At the PBEsol level, W₈Ru₆CoNi (space group Cmmm) shows a cell volume (Z = 2) of 452.6 Å³ and a volume per atom of 14.14 Å³.
At the BEEF-vdW level, La₄RhAg₃ (space group Pmm2) shows a cell volume (Z = 1) of 227.8 Å³.
At the PBEsol level, Sc3AlN4 (space group P2/c) shows a conventional cell volume of 168.5 Å³ and a number of formula units Z of 2.
At the rVV10 level, bismuthinite (Bi₂S₃) (space group Pnma) shows a cell volume V of 520.2 Å³, a number of atoms in the cell of 20 and a volume per atom of 26.01 Å³.
According to PBEsol, Hf₃Zr₃PtPd (space group R3) has a cell volume (hexagonal axes) of 465.4 Å³ and a number of formula units Z of 3.
At the rev-vdW-DF2 level, inverse spinel MgFe₂O₄ (space group Imma) shows a unit-cell volume (Z = 4) of 290.4 Å³ and a volume per atom of 10.37 Å³.
According to PBEsol, CsBrF₂ (space group R3̄m) has a cell volume V (hexagonal axes) of 277.2 Å³ and a number of atoms in the cell of 12.
At the AM05 level, Sr2AlO4 (space group I4/mmm) shows a unit-cell volume (14 atoms) of 178.9 Å³ and a volume per atom of 12.78 Å³.
According to r2SCAN+U, CrWO₄ (space group Cmmm) has a unit-cell volume of 128.3 Å³ and a number of atoms in the cell of 12.
According to PBEsol, LaNiInGa (space group Cmmm) has a unit cell volume of 336.8 Å³ and a number of formula units Z of 4.
At the PET-OMAD-S (machine-learned potential) level, Ca₂Au₂Pb (space group P4/mbm) shows a unit cell volume of 241.3 Å³ and a number of atoms in the cell of 10.
At the r2SCAN level, Ga5C4 (space group P21) shows a unit cell volume of 1099 Å³ and a number of formula units Z of 8.